First-principles data

Calculations on β-Al1.5Ga0.5O3/β-Al0.75Ga1.25O3 on β-Al1.5Ga0.5O3(001) with a dielectric-dependent hybrid + SOC (remark: this method failed a lab check: barrier for holes) yield a valence-band offset (β-Al1.5Ga0.5O3 minus β-Al0.75Ga1.25O3) of -0.189 eV.
With a dielectric-dependent hybrid + SOC, we obtain for the interface of BiLuO3 with Pb0.5Ba0.5ZrO3, strained to Pb0.5Ba0.5ZrO3 (001) a valence-band offset (BiLuO3 minus Pb0.5Ba0.5ZrO3) of 0.366 eV, a computed energy gap of BiLuO3 of 3.556 eV and a computed energy gap of Pb0.5Ba0.5ZrO3 of 4.388 eV.